Calculated properties

Task: estimate the PBEsol with spin–orbit coupling result for PtBaGe (space group No. 198).
Answer: superconducting T_c for a Coulomb pseudopotential of 0.10 0.00 K and superconducting T_c for a Coulomb pseudopotential of 0.16 0.00 K

Q: What does r2SCAN give for Pd₃B (space group No. 62)?
A: The superconducting T_c for a Coulomb pseudopotential of 0.10 is 0.00 K and the superconducting T_c for a Coulomb pseudopotential of 0.16 is 0.00 K.

Task: estimate the r2SCAN result for V₃C₂ (space group No. 167).
Answer: superconducting T_c for a Coulomb pseudopotential of 0.10 12 K and superconducting T_c for a Coulomb pseudopotential of 0.16 6.5 K

Task: estimate the r2SCAN result for Cu₄LaCa (space group No. 71).
Answer: superconducting T_c for a Coulomb pseudopotential of 0.10 0.83 K and superconducting T_c for a Coulomb pseudopotential of 0.16 0.19 K

Q: What does PBEsol with spin–orbit coupling give for IrRhLa₂B₂N₂ (space group No. 115)?
A: The superconducting T_c for a Coulomb pseudopotential of 0.10 is 0.18 K and the superconducting T_c for a Coulomb pseudopotential of 0.16 is 0.00 K.

Q: What does r2SCAN give for Sc3Ni2Ga (space group P4/mmm)?
A: The superconducting T_c for a Coulomb pseudopotential of 0.10 is 0.70 K and the superconducting T_c for a Coulomb pseudopotential of 0.16 is 0.13 K.